DFT results

r²SCAN run on CaBi6O4(PO4)4 (space group P-1) finished: shortest P–O bond length = 1.54 angstrom, shortest Bi–O bond length = 2.11 angstrom, shortest Ca–O bond length = 2.39 angstrom
r²SCAN run on Zr3OsCu (space group Cmcm) finished: shortest Zr–Os bond length = 2.81 angstrom, shortest Zr–Cu bond length = 2.83 angstrom
r2SCAN+rVV10 run on C10H10Na2O8S2 (space group P21/c) finished: shortest H–O bond length = 0.97 angstrom, shortest H–C bond length = 1.08 angstrom, distance between nearest carbon atoms = 1.37 angstrom, shortest O–S bond length = 1.45 angstrom, shortest Na–O bond length = 2.29 angstrom
r²SCAN run on Pr5Rh4Sn10 (space group P4/mbm) finished: shortest Rh–Sn bond length = 2.61 angstrom, shortest Pr–Sn bond length = 3.17 angstrom
r²SCAN run on In2Ga6Al (space group Cmmm) finished: distance between nearest gallium atoms = 2.48 angstrom, shortest Ga–Al bond length = 2.66 angstrom, shortest In–Ga bond length = 2.94 angstrom
r²SCAN run on ScCuAu2 (space group Pmmn) finished: shortest Sc–Au bond length = 2.77 angstrom, shortest Cu–Au bond length = 2.81 angstrom
r2SCAN+U+rVV10 run on NiZrBr6 (space group P-31m) finished: shortest Ni–Br bond length = 2.57 angstrom, shortest Zr–Br bond length = 2.63 angstrom
r²SCAN run on ZrTaAl2 (space group Pnma) finished: distance between nearest aluminum atoms = 2.61 angstrom, shortest Ta–Al bond length = 2.76 angstrom, shortest Zr–Al bond length = 2.81 angstrom
r²SCAN run on La8Rh3IrAu4 (space group R-3m) finished: shortest La–Ir bond length = 2.89 angstrom, shortest La–Rh bond length = 2.90 angstrom, shortest La–Au bond length = 3.16 angstrom
r2SCAN+rVV10 run on C17H14ClCuN5O2 (space group P-1) finished: shortest Cu–N bond length = 1.95 angstrom, shortest Cu–Cl bond length = 2.25 angstrom
r²SCAN run on Ba2PdSn6 (space group P-3m1) finished: shortest Pd–Sn bond length = 2.76 angstrom, shortest Ba–Sn bond length = 3.62 angstrom
r²SCAN run on Sc8CP3S4 (space group R-3m) finished: shortest Sc–C bond length = 2.40 angstrom, shortest Sc–P bond length = 2.57 angstrom, shortest Sc–S bond length = 2.63 angstrom
r²SCAN run on Be2Am2SiO7 (space group P-42_1m) finished: shortest Be–O bond length = 1.56 angstrom, shortest Si–O bond length = 1.64 angstrom, shortest Am–O bond length = 2.33 angstrom
r²SCAN run on Ca5Pt2 (space group C2/c) finished: shortest Ca–Pt bond length = 2.87 angstrom
r²SCAN run on Ca2PdZn16 (space group R3m) finished: distance between nearest zinc atoms = 2.54 angstrom, shortest Pd–Zn bond length = 2.60 angstrom, shortest Ca–Zn bond length = 3.09 angstrom, shortest Ca–Pd bond length = 3.10 angstrom
r²SCAN run on ThSnN (space group P4/nmm) finished: shortest Th–N bond length = 2.34 angstrom, distance between nearest tin atoms = 3.12 angstrom
r²SCAN run on ScZr6Zn2 (space group C2/m) finished: shortest Sc–Zn bond length = 2.79 angstrom, shortest Zr–Zn bond length = 2.88 angstrom
r²SCAN run on MoRu7 (space group P-6m2) finished: distance between nearest ruthenium atoms = 2.64 angstrom, shortest Mo–Ru bond length = 2.67 angstrom
r2SCAN+rVV10 run on BHSe (space group C2/m) finished: shortest B–H bond length = 1.19 angstrom, shortest B–Se bond length = 2.08 angstrom
r2SCAN+rVV10 run on Zr2Br3Cl (space group Pmn21) finished: shortest Zr–Cl bond length = 2.67 angstrom, shortest Zr–Br bond length = 2.74 angstrom
r²SCAN run on Ba3Ho2Cu2PtO10 (space group C2/m) finished: shortest Cu–O bond length = 1.94 angstrom, shortest Pt–O bond length = 2.01 angstrom, shortest Ho–O bond length = 2.24 angstrom, shortest Ba–O bond length = 2.50 angstrom
r2SCAN+U run on MgCdCr4O8 (space group F-43m) finished: shortest Cr–O bond length = 1.99 angstrom, shortest Mg–O bond length = 2.01 angstrom, shortest Cd–O bond length = 2.11 angstrom
r²SCAN run on Ba2Sr3Ca6 (space group Immm) finished: distance between nearest calcium atoms = 3.88 angstrom, shortest Sr–Ca bond length = 4.02 angstrom, distance between nearest barium atoms = 4.18 angstrom
r²SCAN run on TlCuMnSe2 (space group I-4m2) finished: shortest Cu–Se bond length = 2.52 angstrom, shortest Mn–Se bond length = 2.52 angstrom, shortest Tl–Se bond length = 3.49 angstrom
r²SCAN run on ZrRhSn (space group P-62c) finished: shortest Rh–Sn bond length = 2.69 angstrom, shortest Zr–Rh bond length = 2.82 angstrom
r²SCAN run on EuBiV2O8 (space group I-4m2) finished: shortest V–O bond length = 1.71 angstrom, shortest Eu–O bond length = 2.38 angstrom, shortest Bi–O bond length = 2.39 angstrom
r2SCAN+U run on CuNiCrO4 (space group Imma) finished: shortest Cu–O bond length = 1.93 angstrom, shortest Cr–O bond length = 1.94 angstrom, shortest Ni–O bond length = 1.98 angstrom
r²SCAN run on Rb3AuF8 (space group P6_3mc) finished: shortest Au–F bond length = 1.92 angstrom, shortest Rb–F bond length = 2.56 angstrom
r²SCAN run on Y8C5 (space group C2/m) finished: shortest Y–C bond length = 2.37 angstrom
r2SCAN+U+rVV10 run on Na2NiCl5 (space group P2_1/m) finished: shortest Ni–Cl bond length = 2.21 angstrom, shortest Na–Cl bond length = 2.69 angstrom
r²SCAN run on YPd2In2 (space group P4/nmm) finished: shortest Pd–In bond length = 2.62 angstrom, shortest Y–Pd bond length = 3.13 angstrom
r²SCAN run on Cu2Ag3In4 (space group C2/m) finished: shortest Cu–In bond length = 2.63 angstrom, shortest Cu–Ag bond length = 2.71 angstrom, distance between nearest silver atoms = 2.82 angstrom